According to r²SCAN, a (1 1 0)-oriented surface of WPd8 in I4/mmm, tetragonal (slab thickness = 5.8 Å) has a workfunction of 4.78 eV. According to r²SCAN, SrHf3N4 in R-3m, rhombohedral has a magnetization M of 0.00 μ_B/atom. At the r2SCAN+rVV10 level, BaAgScSe3 in P21/m shows a valence-band separation Ev1 − Ev2 of 0.23 eV. According to r²SCAN, PdGe2 in Pnnm, orthorhombic has a mean atomic volume of 17.6 Å3/atom. At the r2SCAN+rVV10 with HSE06 band edges level, sodium bromide (100) (Fm-3m)/barium fluoride (110) (Fm-3m) shows a valence band offset of NaBr with respect to BaF2 of 3.40 eV and a conduction band offset of NaBr with respect to BaF2 of -0.0977 eV. According to r2SCAN+SOC, hole carriers in Cu2BeSiS4 in I-42m, tetragonal has a max. power factor/τ (T = 300 K) of 9.8 ×10¹⁰ W/(m K² s), a max. power factor/τ (T = 600 K) of 35 ×10¹⁰ W/(m K² s) and a max. power factor/τ (T = 900 K) of 55 ×10¹⁰ W/(m K² s). At the HSE level, Na3AgLi2Sb2 in P3m1, trigonal (remark: doubtful: the cell and its end members may not have kept one structure) shows a mixing energy relative to Na2LiSb and Ag2LiSb in the P63/mmc structure of 4.288 meV atom⁻¹. According to r2SCAN+U, RbMnCmWO6 in P21, monoclinic has an average QTAIM atomic volume of Rb of 24.1 Å³, an average QTAIM atomic volume of Mn of 12.0 Å³, a mean atomic basin volume of curium from Bader analysis of 16.2 Å³, an average QTAIM atomic volume of W of 8.8 Å³ and an average QTAIM atomic volume of O of 13.7 Å³. According to r²SCAN, CsRu2As2 in I4/mmm has a bulk modulus of 43 GPa. At the r2SCAN+rVV10 level, P63/mcm Ti5Si3(0001) on Fm-3m Co(111) shows an interfacial work of separation of 4.29 J m-2, a shortest distance across the interface of 2.27 angstrom and a contact potential difference (CPD) of -0.778 eV. At the r²SCAN level, CeRh2Ge2 in I4/mmm shows a ΔEf of -0.93 eV/atom. According to rVV10, ReNb2WSe8 in Pmm2, orthorhombic has a ΔEf of -0.61 eV/atom. At the r²SCAN level, a (10-11)-oriented surface of Ti10Si7 in P-31m, trigonal (Ti-terminated, with Si beneath) shows an outward displacement of the outermost Ti atoms relative to the slab centre of -0.23 angstrom. At the r²SCAN level, NaZr2CS2 in P-3m1, trigonal shows a shear modulus G of 69 GPa and a tensile modulus of 169 GPa. At the HSE level, V(SO4)2 in C2/m, monoclinic shows a largest sphere-integrated V moment magnitude of 0.83 μB. At the r2SCAN+rVV10 level, NbNi8 in I4/mmm, tetragonal shows a magnetization M of 0.27 μ_B/atom.